1. Hf₈C₄N in R-3m: r2SCAN DOS at EF with SOC 0.35 per eV per atom, spin-orbit-corrected cohesive energy E_coh 7.44 eV per atom
2. MgTiIrPt in F-43m: r2SCAN DOS at EF with SOC 0.63 per eV per atom, spin-orbit-corrected cohesive energy E_coh 5.30 eV per atom